Simulation summary

| compound | space group | theory | remark | result |
|---|---|---|---|---|
| Zr$_{2}$AuAl$_{2}$ | P4/mbm, tetragonal | LDA | doubtful: it includes the strain energy of another functional's geometry | formation energy -0.6 eV/atom |
| Ca$_{2}$ZnSi | P2$_{1}$/m, monoclinic | r2SCAN | - | interband ε2 (3 eV) 11; interband ε2 (5 eV) 5.6 |